AuPdRh$_{2}$Ba$_{6}$ in R3, #146 by DFT (r2SCAN) -> cell volume per atom 38.9 Å³ per atom
InAg$_{2}$Te$_{3}$ in Cc, #9 by hybrid DFT (HSE06) -> computed band-gap energy 0.00 eV
Ga$_{3}$In$_{3}$SSe$_{5}$, substitutional lead on the gallium site (next to 1 In, 2 S and 1 Se) in a sheet, 1 out of 9 by DFT (r2SCAN) -> substitution energy E$_{sub}$ 1.37 eV
MgAl2S4 in Pnma, holes by r²SCAN with spin–orbit coupling -> Seebeck coefficient S at T = 600 K and doping concentration 1e+18 cm⁻³ 756 μV K⁻¹, Seebeck coefficient S at T = 600 K and doping concentration 1e+19 cm⁻³ 558 μV K⁻¹, Seebeck coefficient S at T = 600 K and doping concentration 1e+20 cm⁻³ 361 μV K⁻¹, Seebeck coefficient S at T = 600 K and doping concentration 1e+21 cm⁻³ 172 μV K⁻¹
AlAuZr in P6$_{3}$mc, #186 by DFT (r2SCAN) -> N(E$_{F}$) including spin-orbit coupling 0.26 per eV per atom
bixbyite diindium trioxide, complex of hydrogen at an interstitial site and a vacancy on the indium sublattice by DFT (r2SCAN) (remark: the host may rearrange around v_In–H_i(+1)) -> (-2/+1) defect level above the top of the valence band 0.88 eV
YCsGeI$_{6}$ in P312, #149 by r²SCAN+rVV10 -> main component V$_{zz}$ of the EFG tensor at Ge -0.63 ×10²¹ V/m², EFG asymmetry (Ge) 0.00, modulus of the germanium nuclear quadrupole coupling e²Qq/h 2.97 MHz, highest NQR transition frequency for Ge 0.495 MHz, main component V$_{zz}$ of the EFG tensor at I -20.7 ×10²¹ V/m², EFG asymmetry (I) 0.75
tetragonal barium dioxide, holes by PBEsol on HSE06 bands with spin–orbit coupling (remark: At their thermal speed the carriers would travel less than 0.5 nm between collisions, so transport in bands, which the calculation assumes, doesn't hold) -> 300 K charge-carrier drift mobility parallel to the a-axis 1.1 cm²/Vs, μ$_{drift}$ (∥ c, 300 K) 3.3 cm²/Vs
GaCd$_{2}$AgSe$_{4}$ in I-42m, #121, vacancy on the silver sublattice by hybrid DFT (HSE06) -> (-1/0) defect level above the top of the valence band 0.07 eV, (-1/0) defect level below the bottom of the conduction band 1.38 eV
Ga$_{2}$MnI$_{2}$Br$_{6}$ in C2/m, #12 by r²SCAN+U+rVV10 -> m$_{h}$* along b 1.7 m0, m$_{h}$* (19° from a) 8.0 m0, hole effective mass at 19° from the normal to the ab plane 19 m0
PdCuTe$_{2}$ in P-3m1, #164 by DFT (PBEsol) -> phonon-limited electrical resistivity at room temperature in the lowest-resistivity direction 13.56 μΩ·cm, ratio of the largest to the smallest principal resistivity 1.01, phonon-limited electrical resistivity at 77 K from the Ziman formula 2.77 μΩ·cm, phonon-limited (1/ρ)(dρ/dT) at room temperature 0.345 % per K, τ$_{Drude}$(300 K) 7.9 fs, DFT-PBEsol intraband plasma frequency 6.74 eV
AlFe$_{5}$Nb$_{2}$B$_{2}$ in P4/mbm, #127 by DFT (r2SCAN) -> magnetic moment 0.09 Bohr magnetons per atom
InIrZrMg in F-43m, #216, +1.5% uniaxial deformation along [110] by DFT (PBEsol) (remark: doubtful) -> average high-frequency dielectric constant 20.51, n$_{avg}$ (long-wavelength limit, mean over directions) 4.529
SnInSc$_{4}$C$_{2}$ in P-6m2, #187 by HSE12s -> cell volume per atom 18.4 Å³ per atom
PtIrMg$_{4}$Si$_{2}$ in P-6m2, #187 by DFT (r2SCAN) -> cell volume per atom 16.7 Å³ per atom
WSb2Se5 in P63/mmc by r²SCAN+rVV10 -> cell volume per atom 24.3 Å³ per atom